Simulation summary

InAlCm2O6 (space group P21/c, no. 14) | r²SCAN | energy gain of the FM state over the most stable alternative spin configuration -11 meV per magnetic atom
Na2CoO3 (space group Cmcm, no. 63) | r²SCAN | energy gain of the FM state over the most stable alternative spin configuration -315.1 meV per magnetic atom
Sr5Mn3As2F10 (space group Cm) | r2SCAN+U (remark: the magnetic order is undecided) | energy gain of the FM state over the most stable alternative spin configuration -256 meV per magnetic atom
LiCaFeAs2 (space group Cmc21, no. 36) | r²SCAN | energy gain of the FM state over the most stable alternative spin configuration -433 meV per magnetic atom
Li4Fe6O11 (space group C2, no. 5) | r²SCAN | energy gain of the FM state over the most stable alternative spin configuration -438 meV per magnetic atom
YFeO2 (space group R-3m, no. 166) | r2SCAN+U | energy gain of the FM state over the most stable alternative spin configuration -22.7 meV per magnetic atom
VO (space group P63/mmc, no. 194) | r2SCAN+U | energy gain of the FM state over the most stable alternative spin configuration -404.7 meV per magnetic atom
CsReBr2Cl2 (space group C2/c) | r2SCAN+rVV10 | energy gain of the FM state over the most stable alternative spin configuration -97 meV per magnetic atom